compound & space group & method & result \\
\hline
BiIn$_5$ & R$\bar{3}$m & PBE & cell volume (hexagonal axes) 595.2 Å³; number of formula units Z 3 \\
chalcopyrite magnesium silicon nitride & - & MACE-MPA-0 (machine-learned potential) & volume of the conventional unit cell (Z = 4) 173.1 Å³ \\